rhombohedral GaAl6P4As3 (space group R3m)
functional: DFT (r2SCAN)
cell volume (hexagonal axes, Z = 3): 902.4 Å³

tetragonal ordered Mo0.5W1.5Ta (space group P4/mmm)
functional: r2SCAN+SOC
conventional cell volume (6 atoms): 98.59 Å³

cubic Ra2MgPuO6 (space group Fm-3m)
functional: DFT (r2SCAN)
volume of the unit cell: 606.0 Å³
number of formula units Z: 4

rhombohedral Sr24Nb15VO64 (space group R3m)
functional: DFT (r2SCAN)
cell volume (hexagonal axes, Z = 3): 4858 Å³

orthorhombic V2Ru3Rh3 (space group Pmmm)
functional: DFT (r2SCAN)
cell volume (Z = 1): 107.5 Å³

tetragonal Ag2InGa (space group P4/mmm)
functional: DFT (r2SCAN)
conventional cell volume: 75.21 Å³
number of formula units Z: 1

orthorhombic ScZr2In (space group Cmcm)
functional: DFT (r2SCAN)
unit cell volume (Z = 4): 361.6 Å³

orthorhombic LiCa5Zn5Sn (space group Imm2)
functional: DFT-PBEsol
unit cell volume: 541.6 Å³
number of atoms in the cell: 24
volume per atom: 22.57 Å³

tetragonal ordered Mg0.5Cd0.5Se (space group I-42d)
functional: DFT (r2SCAN)
volume of the unit cell (16 atoms): 440.1 Å³
volume per atom: 27.51 Å³

L12 NbRh3
functional: MS2
unit cell volume (Z = 1): 57.20 Å³
volume per atom: 14.30 Å³

cubic CaLaPdCu (space group F-43m)
functional: DFT-PBEsol
unit cell volume (Z = 4): 356.4 Å³
volume per atom: 22.28 Å³

rhombohedral TiGeO3 (space group R-3)
functional: DFT (r2SCAN)
volume of the unit cell (hexagonal axes, Z = 6): 435.3 Å³

Pb2CdO2I2 (space group C2/m)
functional: rVV10
volume of the conventional unit cell: 368.5 Å³
number of atoms in the cell: 14

trigonal BaAg2(CO3)2 (space group P-3)
functional: r2SCAN+rVV10
unit cell volume (11 atoms): 164.9 Å³

orthorhombic CsCdAlTe3 (space group P2221)
functional: DFT (r2SCAN)
unit cell volume (Z = 2): 442.4 Å³

monoclinic AlS (space group C2/m)
functional: r2SCAN+rVV10
unit cell volume (8 atoms): 179.2 Å³

monoclinic In3AlGaP5 (space group Cm)
functional: DFT-PBE
unit cell volume: 480.8 Å³
number of atoms in the cell: 20

orthorhombic IrPt3 (space group Pmmm)
functional: PET-OMAD-S (machine-learned potential)
unit cell volume: 59.05 Å³
number of formula units Z: 1

orthorhombic CuHgTeI (space group Pmma)
functional: DFT (r2SCAN)
cell volume V (Z = 4): 508.6 Å³
volume per atom: 31.79 Å³

tetragonal LiCo2FeO4 (space group I-42m)
functional: r2SCAN+U
unit cell volume: 182.7 Å³
number of formula units Z: 2
volume per atom: 11.42 Å³

Ce2PdPt5Al4 (space group Cmmm)
functional: hybrid DFT (HSE06)
remark: doubtful
unit cell volume: 430.5 Å³
number of formula units Z: 2

cubic CeB6 (space group Pm-3m)
functional: DFT (LDA)
cell volume (Z = 1): 66.84 Å³

tetragonal Rb3TaO4 (space group I-42m)
functional: r2SCAN+rVV10
unit-cell volume (Z = 2): 352.8 Å³

tetragonal Sc4FeAl3 (space group P4/mmm)
functional: DFT-PBEsol
unit cell volume: 141.8 Å³
number of atoms in the cell: 8